First-principles data

| formula | space group | system | functional | maximum S²σ/τ at room temperature [×10¹⁰ W/(m K² s)] | maximum S²σ/τ at 600 K [×10¹⁰ W/(m K² s)] | maximum S²σ/τ at 900 K [×10¹⁰ W/(m K² s)] |
|---|---|---|---|---|---|---|
| BaPdTe | I41md | electrons | HSE06 + SOC | 28 | 63 | 85 |